{"compound": "Na2LaBiS4", "space_group": "P2/m", "method": "r2SCAN+rVV10", "energy above hull [meV/atom]": 0.0, "cohesive energy [eV/atom]": 4.18, "density [g/cm³]": 4.46, "formation energy with spin-orbit coupling [eV/atom]": -1.467}
{"compound": "Cu2P7", "space_group": "C2/m", "method": "r2SCAN meta-GGA", "rms displacement at 298 K (Cu, a) [Å]": 0.094, "rms displacement at 298 K (Cu, b) [Å]": 0.084, "rms displacement at 298 K (Cu, c) [Å]": 0.095, "rms displacement at 298 K (P, a) [Å]": 0.078, "rms displacement at 298 K (P, b) [Å]": 0.079, "rms displacement at 298 K (P, c) [Å]": 0.077}
{"compound": "tetragonal magnesium fluoride (110) covered by tetragonal lead titanate (100)", "method": "r2SCAN+rVV10", "work of separation [J/m²]": 0.81, "shortest distance across [Å]": 2.00, "interface dipole [eV]": -0.86}
{"compound": "Mg2InSbO6", "space_group": "R3", "method": "r2SCAN meta-GGA", "remark": "signs depend on the cell's orientation", "Pockels coefficient (r13) [pm/V]": -2.03, "Pockels coefficient (r22) [pm/V]": -0.45, "Pockels coefficient (r11) [pm/V]": -0.44, "Pockels coefficient (r41) [pm/V]": 0.17, "Pockels coefficient (r51) [pm/V]": 0.15, "Pockels coefficient (r33) [pm/V]": 0.12}
{"compound": "rock-salt sodium fluoride", "lab value": "bulk modulus 46.5 GPa (ultrasonic)", "method": "revPBE", "bulk modulus [GPa]": 38}
{"compound": "Li2ZnBr2Cl2", "space_group": "Cmm2", "method": "DFT-LDA", "volume [Å³ per atom]": 22.7}
{"compound": "Cs3CdPu2S6", "space_group": "C2/m", "method": "r2SCAN+rVV10", "energy above hull [meV/atom]": 20, "cohesive energy [eV/atom]": 4.09, "density [g/cm³]": 5.71, "formation energy with spin-orbit coupling [eV/atom]": -1.630}
{"compound": "intermetallic Sr2Zn4In3Ga", "space_group": "P-4m2", "method": "r2SCAN meta-GGA", "mean Bader basin volume (Sr) [Å³]": 20.4, "mean Bader basin volume (Zn) [Å³]": 20.9, "mean Bader basin volume (In) [Å³]": 27.6, "mean Bader basin volume (Ga) [Å³]": 23.5}